DFT results

[r2SCAN+rVV10 and r2SCAN] InGaAlSb3 in Imm2, No. 44: largest longitudinal e = 0.16 C/m², largest longitudinal d = 2.2 pC/N, largest shear d = 3.9 pC/N, size of hydrostatic d = 0.0 pC/N, largest longitudinal g = 16.8 mV m/N, largest thickness coupling k2 = 0.2 %
[r2SCAN+rVV10 and r2SCAN] Ca2MgBiSb in Cmc21: largest longitudinal e = 0.92 C/m², largest longitudinal d = 30.2 pC/N, largest shear d = 37.8 pC/N, size of hydrostatic d = 13.5 pC/N, largest longitudinal g = 118 mV m/N, largest thickness coupling k2 = 8.6 %
[r2SCAN+rVV10 and r2SCAN] CuMgInTe3 in Cm: largest longitudinal e = 0.09 C/m², largest longitudinal d = 1.9 pC/N, largest shear d = 3.9 pC/N, size of hydrostatic d = 0.2 pC/N, largest longitudinal g = 20.2 mV m/N, largest thickness coupling k2 = 0.1 %
[r2SCAN] Cu2InAlSe2S2 in P1, No. 1: largest longitudinal e = 0.28 C/m², largest longitudinal d = 3.1 pC/N, largest shear d = 4.8 pC/N, size of hydrostatic d = 0.9 pC/N, largest longitudinal g = 33.8 mV m/N, largest thickness coupling k2 = 0.7 %
[r2SCAN] La6MgSn2S14 in P3, No. 143: largest longitudinal e = 1.31 C/m², largest longitudinal d = 42.9 pC/N, largest shear d = 47.9 pC/N, size of hydrostatic d = 6.5 pC/N, largest longitudinal g = 159 mV m/N, largest thickness coupling k2 = 10.8 %
[r2SCAN] RhAsS in P2_13, No. 198: largest longitudinal e = 0.15 C/m², largest longitudinal d = 0.9 pC/N, largest shear d = 1.6 pC/N, size of hydrostatic d = 0.0 pC/N, largest longitudinal g = 5.1 mV m/N, largest thickness coupling k2 = 0.0 %
[r2SCAN] defect chalcopyrite ZnGa2S4: largest longitudinal e = 0.15 C/m², largest longitudinal d = 1.6 pC/N, largest shear d = 3.5 pC/N, size of hydrostatic d = 0.0 pC/N, largest longitudinal g = 21.3 mV m/N, largest thickness coupling k2 = 0.2 %
[r2SCAN] Hg3AsS4Br in P6_3mc, No. 186: largest longitudinal e = 0.24 C/m², largest longitudinal d = 12.8 pC/N, largest shear d = 11.4 pC/N, size of hydrostatic d = 9.9 pC/N, largest longitudinal g = 150 mV m/N, largest thickness coupling k2 = 3.0 %
[r2SCAN] Li2AgSb in F-43m, No. 216: largest longitudinal e = 0.05 C/m², largest longitudinal d = 0.5 pC/N, largest shear d = 0.8 pC/N, size of hydrostatic d = 0.0 pC/N, largest longitudinal g = 1.9 mV m/N, largest thickness coupling k2 = 0.0 %
[r2SCAN] SrAg2GeSe2S2 in C2, No. 5: largest longitudinal e = 0.37 C/m², largest longitudinal d = 13.2 pC/N, largest shear d = 22.1 pC/N, size of hydrostatic d = 1.0 pC/N, largest longitudinal g = 83.2 mV m/N, largest thickness coupling k2 = 1.4 %
[r2SCAN+U and HSE06] ZnNiFeF6 in P4_2nm, No. 102: largest longitudinal e = 0.00 C/m², largest longitudinal d = 0.0 pC/N, largest shear d = 0.1 pC/N, size of hydrostatic d = 0.0 pC/N, largest longitudinal g = 1.0 mV m/N, largest thickness coupling k2 = 0.0 %